Simulation summary

With PET-OMat-S (machine-learned potential), we obtain for AlNi<sub>4</sub>Y<sub>2</sub>Si<sub>3</sub> [P-4m2, No. 115] a lowest optical-branch frequency at the BZ center (negative for an imaginary mode) of 108.0 cm⁻¹.

Calculations on TlAgTe(101)/OsAl<sub>2</sub>(101) with r²SCAN+rVV10 with HSE06 band edges yield a VBO (TlAgTe − OsAl<sub>2</sub>) of -0.68 eV and a CBO (TlAgTe − OsAl<sub>2</sub>) of -0.83 eV.

Calculations on Cd<sub>2</sub>La<sub>3</sub>As<sub>6</sub> [C2/m, No. 12] with r2SCAN yield a modulus of rigidity of 41.4 GPa, a Young modulus of 104 GPa, a transverse contraction ratio of 0.25, a D<sub>calc</sub> of 6.63 g/cm3, a bulk modulus of 70.2 GPa and a universal anisotropy factor A<sub>U</sub> of 0.21.

With a learned potential, we obtain for amorphous As38Si14Se37Te11 a mass density ρ<sub>m</sub> of 3.991 g/cm3, a number density of 31.758 atoms/nm³ and an average coordination number of 2.678.